Simulation summary

tetragonal Fe4CoBe2Si in I4/mcm, No. 140 was studied in r²SCAN with spin-orbit coupling, self-consistent, where its self-consistent r2SCAN magnetocrystalline anisotropy constant K equals 0.20 MJ/m³ and its E_MCA per magnetic atom (self-consistent r2SCAN+SOC) equals 0.020 meV.

Within r²SCAN with spin-orbit coupling, self-consistent, orthorhombic Mn2SnBi in Pnma, No. 62 is found to have a self-consistent r2SCAN magnetocrystalline anisotropy constant K of 4.54 MJ/m³ and an E_MCA per magnetic atom (self-consistent r2SCAN+SOC) of 1.276 meV.